Ti3Co2Cu (P-3m1), (10-10) surface, 10.9 Å film by SevenNet-0 (machine-learned potential) → surface energy 1.60 J/m²
Tl2RhBr6 (Fm-3m) by r²SCAN+rVV10 → states at the Fermi level per eV per atom of its element (Tl 6s) 0.13, states at the Fermi level per eV per atom of its element (Tl 6p) 0.054, states at the Fermi level per eV per atom of its element (Rh 4d) 2.55, states at the Fermi level per eV per atom of its element (Br 4p) 0.66
Ti$_5$WZn$_2$ (I4/mmm, tetragonal) by r2SCAN → magnetisation 0.25 T, spin polarisation at Fermi level -12 %
Ag$_3$C$_6$KMnN$_6$ (P312, trigonal) by r2SCAN → field gradient Vzz (N) -6.94 ×10²¹ V/m², field gradient's asymmetry (N) 0.03, quadrupole coupling size (N) 3.43 MHz, highest NQR line (N) 2.60 MHz
C$_{13}$H$_{12}$Cl$_3$N$_3$Zn (P$\bar{1}$, triclinic) by r²SCAN+rVV10 → electron density of states mass 10 m_e, effective density of conduction states at 300 K 8.1e+20 per cm³, distance to the next conduction band 0.11 eV, hole mass 34 m_e, hole density of states mass 12 m_e, effective density of valence states at 300 K 1.1e+21 per cm³
Ni$_2$Pt$_7$ (P$\bar{3}$1m, trigonal), iron replacing nickel, 1 of 6 replaced by r2SCAN → density of states within about 0.4 eV of the Fermi level 0.865 states/eV per atom, spin polarisation near the Fermi level -28.40 %, net spin moment of the cell 15.76 μB, largest spin moment on one atom 3.575 μB
Fe$_2$O$_9$S$_2$ (C2/m, monoclinic) by r²SCAN+U and HSE06 → highest polar longitudinal frequency 1288 cm-1
Rh$_5$Ti$_2$V (Pbam, orthorhombic) by r2SCAN → field gradient Vzz (Ti) -0.92 ×10²¹ V/m², field gradient's asymmetry (Ti) 0.74, quadrupole coupling size (Ti) 5.49 MHz, highest NQR line (Ti) 1.11 MHz, field gradient Vzz (V) 2.62 ×10²¹ V/m², field gradient's asymmetry (V) 0.62
BaCo2Ga6Al3 (P6/mmm) by r2SCAN → unscreened plasma energy of free electrons 3.22 eV, least unscreened plasma energy over polarisations 2.80 eV, lowest plasmon 13.50 eV, sunlight absorbed by an opaque piece 43 %, daylight through a 10 nm film 14 %, width of hyperbolic range 0.16 eV
AlO$_3$Sn (P$\bar{3}$1m, trigonal) by r2SCAN → energy above hull 122 meV/atom, cohesive energy 5.45 eV/atom, density 4.66 g/cm³, formation energy with spin-orbit coupling -2.370 eV/atom
ZrTeSeS (P21/m) by r²SCAN+rVV10 → colour CIELAB (L*) 70, colour CIELAB (a*) 1, colour CIELAB (b*) 0.00, colour CIELAB (C*) 1
amorphous Si:H (44 at.% H, density 1.948 g/cm³) by r²SCAN+rVV10 (remark: a learned potential made the glass; this method failed its lab check; its conductivities tend to be low) → Allen-Feldman thermal conductivity (100 K) 0.325 W/(m K), Allen-Feldman thermal conductivity (150 K) 0.409 W/(m K), Allen-Feldman thermal conductivity (200 K) 0.463 W/(m K), Allen-Feldman thermal conductivity (250 K) 0.500 W/(m K), Allen-Feldman thermal conductivity (400 K) 0.556 W/(m K), Allen-Feldman thermal conductivity (500 K) 0.573 W/(m K)
Rh3Zn (P4/mmm), on the lattice of Cu3Zn by PBEsol → resistivity times mean free path, ρλ (in the basal plane) 5.465 10⁻¹⁶ Ω m², resistivity times mean free path, ρλ (along c) 7.966 10⁻¹⁶ Ω m²
PbS (P21/m) by r2SCAN → computed widest gap near the Fermi level 1.121 eV, computed gap between filled and empty levels 1.121 eV [observed: PbS (phase not stated): band gap = 0.41 eV (direct, bulk)]
TlNpVO6 (C2) by r²SCAN+U → computed band gap 2.00 eV
AgCo (P$\bar{3}$m1, trigonal) by EAM (force field) → elastic constant C44 39.35 GPa, Poisson's ratio (Hill average) 0.352
BaFeKNa$_2$O$_{18}$Si$_4$Ti$_3$ (P1, triclinic) by r²SCAN+U → energy of formation -2.98 eV per atom
Sr3W2O9 (C2/c), O 1s core level by HSE06 → binding energy from the valence band top 526.57 eV
Ag$_3$S$_4$Ta (P$\bar{4}$3m, cubic) by r²SCAN + spin-orbit coupling → valence split off energy 0.073 eV, valence spin splitting 0.00 meV, conduction spin splitting 0.00 meV
HfSn2Te6 (P-3m1), +2% biaxial strain in the (0001) plane by r²SCAN+D3(BJ) → lowest optical phonon at the zone centre (negative if imaginary) 14.73 cm⁻¹
Ba2MnS3 (Pnma), temperature: 300, mass of: S, mass: 127.6 by Boltzmann equation in r²SCAN+rVV10, with S's mass set to 127.6 → mean width of the phonons, as a share of their frequency, at 300 K by the Boltzmann equation in r2SCAN, with one element's mass changed 1.07 %, share of the lattice thermal conductivity that is tunnelling between modes at 300 K by the Boltzmann equation in r2SCAN, with one element's mass changed 6.77 %, share of the heat-carrying phonons' scattering that is by four-phonon collisions at 300 K by the Boltzmann equation in r2SCAN, with one element's mass changed 7.7 %, free path beyond which half of the heat is carried at 300 K by the Boltzmann equation in r2SCAN, with one element's mass changed 19.4 nm
As$_4$Si$_2$Sr$_3$ (C2/c, monoclinic) by r²SCAN and r²SCAN+rVV10 → electronic permittivity 8.43, ionic permittivity 5.94, refractive index 2.90, birefringence 0.153, reflectance below the gap 0.238, electronic polarisability 40.9 Å³ per formula unit
BaSm2CuO5 (Pnma) by r2SCAN → net moment without 4f moments 0.00 μB per formula unit
NaNpO$_3$ (Cc, monoclinic) by r2SCAN → net moment 0.40 μB per atom
Na$_8$O$_{18}$Si$_6$Sn (R$\bar{3}$m, rhombohedral), CB electrons by r²SCAN + spin-orbit coupling → Seebeck coefficient at 900 K (doping 1e+18 per cm³) -547 μV/K, Seebeck coefficient at 900 K (doping 1e+19 per cm³) -350 μV/K, Seebeck coefficient at 900 K (doping 1e+20 per cm³) -166 μV/K
La4RuSn2 (C2/m) by r2SCAN → volume 30.9 Å³ per atom
coesite (SiO2) (C2/c), +1.6% biaxial strain in the (010) plane, other dimensions held by PBEsol → mean electron mass 0.47 electron masses [observed: SiO2 (amorphous): electron mass = 0.5 m_e (film, tunnelling effective mass, thermally grown thin oxide, Fowler-Nordheim tunnelling)]
As$_3$Be$_4$Rb (P4/mmm, tetragonal) by r²SCAN+SOC → mean electron mass 0.38 electron masses
AuSb3 (R-3m) by r²SCAN+rVV10 → interband ε2 (3 eV) 4.5, interband ε2 (5 eV) 2.1
AlAs$_2$Ga$_5$Sb$_4$ (P3m1, trigonal), using the Ga$_5$AlP$_2$Sb$_4$ cell parameters by PET-OMAD-S (machine-learned potential) → lowest optical phonon at the zone centre (negative if imaginary) 29.32 cm⁻¹
Si$_{64}$Zn (P$\bar{4}$3m, cubic) by r²SCAN + spin-orbit coupling → r2SCAN gap with the coupling 0.06 eV
Ir$_2$Sc$_5$ (C2/c, monoclinic) by r2SCAN → colour CIELAB (L*) 74, colour CIELAB (a*) 1, colour CIELAB (b*) 7, colour CIELAB (C*) 7